At the r2SCAN meta-GGA level, K<sub>2</sub>Zn<sub>3</sub>SiAs<sub>4</sub> (C222) shows an ion-clamped dielectric constant (r²SCAN) of 8.23.
At the r2SCAN meta-GGA level, Zr2Mo3Si4 (Pnma) shows a cell volume per atom of 15.6 Å³/atom.
At the r2SCAN meta-GGA level, MgAgAu4Zn2 (R-3m) shows a DOS at E<sub>F</sub> with SOC of 0.26 per eV per atom.
At the r2SCAN meta-GGA level, Li5AlO4 (Pmmn) (at 300 K) shows a frequency below which phonons contribute 50% of κ<sub>L</sub> of 106 cm-1 and a frequency below which phonons contribute 90% of κ<sub>L</sub> of 240 cm-1.
According to HSE06+D3, Ga<sub>2</sub>Sn<sub>2</sub>S<sub>5</sub> (Pna2<sub>1</sub>) has a theoretical min. direct gap of 2.10 eV.
According to r2SCAN+rVV10, C<sub>15</sub>H<sub>18</sub>N<sub>2</sub> (P-1) has a C 2p orbital occupancy per atom of 2.8, a VBM-referenced center of mass of the occupied C 2p partial DOS of -5.19 eV, a H 1s orbital occupancy per atom of 0.6, a VBM-referenced center of mass of the occupied H 1s partial DOS of -5.66 eV, a N 2p orbital occupancy per atom of 3.7 and a VBM-referenced center of mass of the occupied N 2p partial DOS of -4.84 eV.
According to r2SCAN+rVV10 with HSE06 band edges, the In vacancy (V<sub>In</sub>) in AgInTe<sub>2</sub> (I-42d) (remark: further charges may be stable) has a ZPL (h⁺ capture at q = -3) of 0.62 eV, a relaxation energy for hole capture in charge state -3 of 0.04 eV, a peak emission energy E<sub>em</sub> for hole capture at charge -3 (if radiative) of 0.58 eV and a luminescence band width at 300 K for capture of a hole by the defect with charge -3 of 0.11 eV.
At the r2SCAN+rVV10 level, La<sub>7</sub>As<sub>5</sub>Te (Cmcm) shows a main component V<sub>zz</sub> of the EFG tensor at Te of 5.69 ×10²¹ V/m² and an EFG asymmetry parameter η at the Te site of 0.52.
According to HSEsol, a (100) film of SrZnAsF (about 8 Å thick, with P for the outermost As) has a theoretical band gap of 1.81 eV.
According to r2SCAN meta-GGA, Pd<sub>4</sub>InSn (C2/m) has a real dielectric function ε<sub>1</sub>(633 nm) of -6.9 and an imaginary part of the dielectric function at 633 nm of 9.2.
At the r2SCAN meta-GGA level, Ca<sub>4</sub>Ag (I-42d) shows a formation energy relative to the convex hull of 51 meV atom⁻¹, a cohesion energy of 2.33 eV per atom and a mass density of 2.37 g cm⁻³.
According to r2SCAN+rVV10, Li2Pb3USe6 (C2/m, No. 12) has a total magnetic moment per atom of 0.00 Bohr magnetons per atom.